First-principles data

compound; symmetry; functional; result
MgHfN2; P3m1; SCAN+rVV10; "volume of the unit cell 48.69 Å³; number of atoms in the cell 4"
intermetallic TaWMo₂; Fm-3m; DFT-LDA; unit cell volume (16 atoms) 248.5 Å³
ordered Mg₀.₄Zn₀.₆S; Imm2; DFT (PBEsol); volume of the unit cell (20 atoms) 409.9 Å³
In₂AlGaS₂Se₂; Pm; rVV10; "cell volume V 211.4 Å³; number of formula units Z 1; volume per atom 26.42 Å³"
Al₅GaN₆ (aluminum gallium nitride); C2/m; DFT (PBEsol); "unit cell volume 203.3 Å³; number of formula units Z 2; volume per atom 8.470 Å³"
YCo2Ge2; I4/mmm; HSE06 hybrid DFT; "conventional cell volume 153.9 Å³; number of atoms in the cell 10; volume per atom 15.39 Å³"
B19 MoRh; -; MS-PBEl; conventional cell volume (Z = 2) 57.71 Å³
cubic perovskite RbCaF₃; -; rev-vdW-DF2; unit cell volume (Z = 1) 88.80 Å³
BaAg₂HfSe₂S₂; C2; PET-OMat-S+D3(BJ) (machine-learned potential); "cell volume 413.8 Å³; number of formula units Z 2"
rhombohedral Bi₂Se₃; R-3m; HSE06+D3(BJ); "cell volume V (hexagonal axes) 409.0 Å³; number of formula units Z 3"
MgPbO₂ (magnesium lead oxide); P4/nmm; DFT (PBEsol); "conventional cell volume (Z = 2) 144.1 Å³; volume per atom 18.01 Å³"
Y2Co2BeSi; C2/m; r2SCAN meta-GGA; "volume of the unit cell 187.7 Å³; number of atoms in the cell 12"
LaAu2Ge; P63/mmc; r2SCAN meta-GGA; "cell volume V (8 atoms) 181.0 Å³; volume per atom 22.63 Å³"
Cr₄CH₃; Pm-3m; OFR2; "unit cell volume (Z = 1) 58.80 Å³; volume per atom 7.350 Å³"
Hf₂Ta₂NbC₅ (hafnium tantalum niobium carbide); I4/mmm; DFT (PBEsol); "cell volume V (Z = 2) 228.2 Å³; volume per atom 11.41 Å³"
ordered Hf₀.₅Ti₀.₅Ge; Amm2; DFT (PBEsol); unit cell volume (8 atoms) 135.3 Å³
Nb7Te12; C2/m; r2SCAN+rVV10; unit-cell volume (38 atoms) 1001 Å³
HfAlC₂ (hafnium aluminum carbide); P4/mmm; WC; unit cell volume (4 atoms) 45.45 Å³
Al₄TiO₈ (aluminum titanium oxide); C2/m; DFT (PBEsol); cell volume (26 atoms) 265.5 Å³
MgTa2O6; Pbcn; r2SCAN meta-GGA; "unit-cell volume 407.5 Å³; number of atoms in the cell 36; volume per atom 11.32 Å³"
MoB (molybdenum boride); I4₁/amd; r2SCAN meta-GGA; "conventional cell volume 164.7 Å³; number of atoms in the cell 16"
ScIrH3; P-3m1; r2SCAN meta-GGA; "volume of the unit cell 99.30 Å³; number of atoms in the cell 10; volume per atom 9.930 Å³"
(SOCl₂)(PO₂Cl₃); P1; r2SCAN+D4; unit cell volume (10 atoms) 231.4 Å³
Sr4Cr6WO16; C2; PBE+U; "unit cell volume (Z = 2) 963.9 Å³; volume per atom 17.85 Å³"
Nb3W3PtAl; R3; r2SCAN meta-GGA; unit-cell volume (hexagonal axes, 24 atoms) 393.4 Å³
stibioclaudetite (SbAsO₃); -; r2SCAN+rVV10; "unit cell volume 317.2 Å³; number of formula units Z 4"
Ni2AuGa; Fm-3m; r2SCAN meta-GGA; volume of the unit cell (16 atoms) 207.9 Å³
Cs4KCuO2Se; P4/mmm; r2SCAN+D4; cell volume (Z = 1) 306.9 Å³
BaIrSn3; I4mm; r2SCAN meta-GGA; volume of the unit cell (Z = 2) 266.5 Å³
K₂CdFeF₆ (potassium cadmium iron fluoride); I4/mmm; r2SCAN+U; "cell volume V 307.6 Å³; number of formula units Z 2"
Zr₃TiN₄ (zirconium titanium nitride); R-3m; DFT (PBEsol); "cell volume (hexagonal axes) 268.7 Å³; number of formula units Z 3"
B3AlN2As2; Cm; DFT (PBEsol); "unit cell volume (Z = 2) 174.2 Å³; volume per atom 10.89 Å³"